{"formula": "a-Al25Hf12.5O62.5 (at.%)", "case": "Al on the Hf site, arithmetic mean over sites", "xc": "r2SCAN", "remark": "the same calculation in HSE06 failed its lab check; a learned potential made the glass", "trap level Et − Ev (0/-) [eV]": 0.53}
{"formula": "ordered Cs2.5Li0.5As", "sg": "P6_3/mmc, no. 194", "xc": "r2SCAN+rVV10", "me* [m_e]": 0.27}
{"formula": "PdHf3O8", "sg": "P2, no. 3", "xc": "PBEsol", "heat of formation [eV per atom]": -2.70}
{"formula": "Sc2Rh5CuSi2", "sg": "P4/mbm, no. 127", "xc": "r2SCAN", "density of states at the Fermi level [per eV per atom]": 0.36}
{"formula": "NiAs-type RhTe", "xc": "r2SCAN", "electrical resistivity along the a axis at room temperature [micro-ohm cm]": 27, "ρ (I ∥ c) at room temperature [micro-ohm cm]": 21}
{"formula": "Cu5O2(PO4)2", "sg": "P-1, no. 2", "xc": "HSE06", "calculated smallest direct gap [eV]": 3.45, "ρ [g/cc]": 4.47, "energy relative to competing phases [meV/atom]": -4}
{"formula": "KTl2CuCl5", "sg": "Ibam", "xc": "r2SCAN+rVV10 shifted to the HSE06 gap", "calculated absorption onset energy minus bandgap [eV]": 0.02, "direct absorption edge (α = 10 μm⁻¹) [eV]": 1.25, "optical absorption coefficient for vertical transitions at a wavelength of 589 nm [per μm]": 5.4, "photovoltaic efficiency limit of a 0.5 μm film from direct optical transitions [%]": 32.3}
{"formula": "YNiIn", "sg": "Pnma, no. 62", "xc": "r2SCAN", "orbital-resolved DOS at EF for Y 4d (eV⁻¹ per Y atom)": 0.61, "orbital-resolved DOS at EF for Ni 3d (eV⁻¹ per Ni atom)": 0.39, "orbital-resolved DOS at EF for In 5s (eV⁻¹ per In atom)": 0.035, "orbital-resolved DOS at EF for In 5p (eV⁻¹ per In atom)": 0.50}
{"formula": "huntite-type GdCr3(BO3)4", "xc": "r2SCAN+U", "maximum phonon frequency [cm⁻¹]": 1427, "highest Γ-point LO phonon wavenumber [cm⁻¹]": 1423, "average phonon wavenumber [cm⁻¹]": 551, "first-moment Debye temperature [K]": 1057, "widest gap in the phonon density of states [cm⁻¹]": 208, "ZPE [meV/atom]": 102.5}
{"formula": "MgMn2SnO6", "sg": "R3, no. 146", "case": "600 K", "xc": "r2SCAN+U", "phonon frequency at which cumulative κ_lat reaches 50% of the total [cm⁻¹]": 71, "phonon frequency at which cumulative κ_lat reaches 90% of the total [cm⁻¹]": 181}
{"formula": "Cu2(dobdc) (C8H2Cu2O6)", "case": "(11-20) face, terminated by Cu over O, from the bulk band edges", "xc": "HSE06", "surface ionization energy [eV]": 6.18}
{"formula": "GdNiO3", "sg": "R-3c, no. 167", "xc": "r2SCAN+U", "remark": "metallic, and in good metals electrons carry most of the heat", "K/μ": 2.43, "longitudinal sound velocity [km/s]": 5.96, "speed of sound (transverse waves) [km/s]": 3.07, "average acoustic velocity [km/s]": 3.44, "Debye temp. [K]": 464, "minimum lattice thermal conductivity [W m-1 K-1]": 1.4}